Calculated properties

* LiTaOCl4 (space group C2/m): r2SCAN+rVV10 volume of the unit cell 290.1 Å³, number of formula units Z 2
* AgInTe2 (space group R3m): revTPSS unit cell volume (hexagonal axes, Z = 3) 406.6 Å³
* naumannite (silver selenide): r²SCAN unit cell volume (Z = 4) 241.3 Å³
* Ba2Ca4P2SbAs (space group I4mm): LDA volume of the unit cell 696.4 Å³, number of formula units Z 2
* MgAu4Zn2Ga (space group R-3m): r²SCAN cell volume (hexagonal axes) 391.4 Å³, number of atoms in the cell 24
* BaB4O7 (space group Pmn21): r²SCAN unit-cell volume 212.9 Å³, number of formula units Z 2, volume per atom 8.870 Å³
* Ge5Si67As6 (space group Cm): HSE06 cell volume V 3215 Å³, number of formula units Z 2
* PtCuPS2 (space group Cmc21): PET-MAD-S 1.6 (machine-learned potential) unit cell volume (20 atoms) 333.4 Å³
* CaTiSe2 (space group P2/c): r²SCAN volume of the conventional unit cell 1825 Å³, number of formula units Z 20
* Ba2Co2O5 (space group C2/c): r2SCAN+U volume of the unit cell (Z = 4) 569.9 Å³
* CsLi2SeCl (space group I4mm): PBEsol volume of the conventional unit cell (10 atoms) 248.4 Å³
* MgSnAs2 (space group R3m): PBEsol volume of the conventional unit cell (hexagonal axes) 331.0 Å³, number of atoms in the cell 12
* Cd3MgS3Se (space group Pmm2): PBEsol unit cell volume (8 atoms) 200.1 Å³
* Ba2NH (barium nitride hydride) (space group R-3m): r²SCAN unit cell volume (hexagonal axes, 12 atoms) 288.1 Å³, volume per atom 24.01 Å³
* NaAg2InCl6 (space group R3): optB88-vdW cell volume V (hexagonal axes) 725.3 Å³, number of atoms in the cell 30, volume per atom 24.18 Å³
* CrBrI2 (space group Amm2): r2SCAN+rVV10 (remark: not the ground state) conventional cell volume (Z = 4) 534.3 Å³
* Rb2NiF6 (rubidium hexafluoronickelate(IV)) (space group Fm-3m): r2SCAN+rVV10 volume of the conventional unit cell (Z = 4) 570.2 Å³, volume per atom 15.84 Å³
* Mg2MnF6 (space group P-31m): r2SCAN+U cell volume V (Z = 1) 103.4 Å³
* ZrTiSiGe (space group Pmm2): PBEsol conventional cell volume (8 atoms) 133.5 Å³
* NaYTe2 (space group R-3m): r2SCAN+rVV10 unit cell volume (hexagonal axes, 12 atoms) 375.5 Å³, volume per atom 31.29 Å³
* rock-salt sodium fluoride (space group Fm-3m): PET-MAD-S 1.6 (machine-learned potential) unit cell volume 97.16 Å³, number of atoms in the cell 8, volume per atom 12.14 Å³
* Li2Ni3F12 (space group R-3): r2SCAN+U unit cell volume (hexagonal axes) 507.4 Å³, number of formula units Z 3
* gamma-silicon nitride (space group Fd-3m): CHGNet 0.3.0 (machine-learned potential) volume of the unit cell (Z = 8) 471.3 Å³
* Si3C (space group P3m1): PET-OMat-S (machine-learned potential) unit cell volume 59.06 Å³, number of formula units Z 1